First-principles data

compound	symmetry	method	calculated E_onset − Eg [eV]	photon energy at which the direct absorption coefficient reaches 10 μm⁻¹ [eV]	α_direct at λ = 589 nm [per μm]	ideal solar cell efficiency for a 0.5 μm thick absorber with direct absorption only [%]
KAgTcCl6	P-31c	r²SCAN+rVV10 shifted to the HSE06 gap	0.01	2.75	0.00	8.0
PbS2 (lead(IV) sulfide)	I4/mcm	r²SCAN shifted to the HSE06 gap	0.85	1.85	14	7.7
C10H7BF2N2O2	P-1	r²SCAN+rVV10 shifted to the HSE06 gap	0.06	3.32	0.00	2.6
SrFePoO6	C2	r²SCAN+U shifted to the HSE06 gap	0.10	2.31	4.3	16.9